formula  space group  theory  plasma frequency [eV]  rms Fermi velocity [×10⁵ m/s]  resistivity times mean free path [×10⁻¹⁶ Ω m²]
Zr4Rh7Ge6  Im-3m  r²SCAN  2.10  2.92  35.1